{"compound": "Hg5Se4Te", "space_group": "I-4m2", "method": "Stillinger-Weber (force field)", "unit cell volume [Å³]": 583.9, "number of atoms in the cell": 20}
{"compound": "Nb3TaN4", "space_group": "Pm-3m", "method": "MACE-MPA-0 (machine-learned potential)", "unit cell volume [Å³]": 88.36, "number of formula units Z": 1}